Simulation summary

Formula & Space group & Functional & Result \\
\hline
ordered Sr0.5Ca0.5Pt & No. 187 & r²SCAN & total DOS at the Fermi energy calculated with SOC 0.32 per eV per atom \\
palladium indium antimonide Pd12InSb3 & No. 123 & r²SCAN & total DOS at the Fermi energy calculated with SOC 0.47 per eV per atom \\
Bi2AsTe & No. 166 & r2SCAN+rVV10 & total DOS at the Fermi energy calculated with SOC 0.41 per eV per atom \\
La-Pt-In compound La4PtIn & No. 216 & r²SCAN & total DOS at the Fermi energy calculated with SOC 0.98 per eV per atom \\
NbCoPt2 & Pmmn & r²SCAN & total DOS at the Fermi energy calculated with SOC 0.44 per eV per atom; spin-orbit-corrected cohesive energy E_coh 5.91 eV per atom \\
Fe-Pd-Pt compound Fe3PdPt2 & No. 74 & r²SCAN & total DOS at the Fermi energy calculated with SOC 0.63 per eV per atom \\
niobium iridium boride NbIrB3 & No. 63 & r²SCAN & total DOS at the Fermi energy calculated with SOC 0.25 per eV per atom; spin-orbit-corrected cohesive energy E_coh 6.78 eV per atom \\
NiGeTe4 & No. 10 & r2SCAN+rVV10 & total DOS at the Fermi energy calculated with SOC 0.50 per eV per atom \\
Sc-Rh-Pd-Bi compound ScRhPdBi & No. 216 & r²SCAN & total DOS at the Fermi energy calculated with SOC 0.59 per eV per atom \\
YAuSnTe3 & Cmcm & r2SCAN+rVV10 & total DOS at the Fermi energy calculated with SOC 0.03 per eV per atom \\
Li-W-Rh compound Li3WRh4 & No. 139 & r²SCAN & total DOS at the Fermi energy calculated with SOC 0.34 per eV per atom; spin-orbit-corrected cohesive energy E_coh 4.39 eV per atom \\
Li2FeOsO6 & R3 & r2SCAN+U & total DOS at the Fermi energy calculated with SOC 0.18 per eV per atom \\
molybdenum manganese antimonide MoMnSb & No. 216 & r²SCAN & total DOS at the Fermi energy calculated with SOC 0.07 per eV per atom \\
strontium platinum copper antimonide Sr2PtCu3Sb4 & No. 115 & r²SCAN & total DOS at the Fermi energy calculated with SOC 0.35 per eV per atom \\
Ba-Ag-Au compound Ba2Ag5Au3 & No. 72 & r²SCAN & total DOS at the Fermi energy calculated with SOC 0.26 per eV per atom \\
Ca-Cu-Sn compound Ca2Cu2Sn3 & No. 12 & r²SCAN & total DOS at the Fermi energy calculated with SOC 0.48 per eV per atom \\
Mg-Cu-Au compound MgCuAu6 & No. 123 & r²SCAN & total DOS at the Fermi energy calculated with SOC 0.32 per eV per atom \\
Nb-Fe-Sn compound NbFeSn2 & No. 107 & r²SCAN & total DOS at the Fermi energy calculated with SOC 0.54 per eV per atom \\
HfPd2Zn3 & P6/mmm & r²SCAN & total DOS at the Fermi energy calculated with SOC 0.59 per eV per atom \\
Ag4AuIn & C2/m & r²SCAN & total DOS at the Fermi energy calculated with SOC 0.28 per eV per atom \\
Na-Ba-Cd-Sn compound Na2BaCd2Sn2 & No. 166 & r²SCAN & total DOS at the Fermi energy calculated with SOC 0.12 per eV per atom \\
Ti4GeTe8 & No. 160 & r2SCAN+rVV10 & total DOS at the Fermi energy calculated with SOC 0.38 per eV per atom \\
Mg-Ni-Au compound Mg2NiAu & No. 123 & r²SCAN & total DOS at the Fermi energy calculated with SOC 0.38 per eV per atom \\
Sr2NiPt4Si3 & P-4m2 & r²SCAN & total DOS at the Fermi energy calculated with SOC 0.53 per eV per atom \\
AmScSb & P4/nmm & r2SCAN+rVV10 & total DOS at the Fermi energy calculated with SOC 0.79 per eV per atom \\
Y-Zr-Ir compound Y5ZrIr6 & No. 65 & r²SCAN & total DOS at the Fermi energy calculated with SOC 0.38 per eV per atom; spin-orbit-corrected cohesive energy E_coh 6.21 eV per atom \\
Sr-Ag-Ga-Sn compound Sr2AgGa4Sn3 & No. 115 & r²SCAN & total DOS at the Fermi energy calculated with SOC 0.36 per eV per atom \\
Nb-Ir-Zn compound NbIr6Zn5 & No. 65 & r²SCAN & total DOS at the Fermi energy calculated with SOC 0.32 per eV per atom; spin-orbit-corrected cohesive energy E_coh 4.67 eV per atom \\
Hf-Ga compound Hf3Ga & No. 63 & r²SCAN & total DOS at the Fermi energy calculated with SOC 0.97 per eV per atom \\
Ca-Ni-Sn compound Ca3Ni2Sn4 & No. 12 & r²SCAN & total DOS at the Fermi energy calculated with SOC 0.49 per eV per atom \\
La-Ir compound La4Ir3 & No. 12 & r²SCAN & total DOS at the Fermi energy calculated with SOC 0.62 per eV per atom; spin-orbit-corrected cohesive energy E_coh 5.64 eV per atom \\
thallium silver neptunium sulfide TlAg2Np3S8 & No. 160 & r2SCAN+rVV10 & total DOS at the Fermi energy calculated with SOC 0.22 per eV per atom \\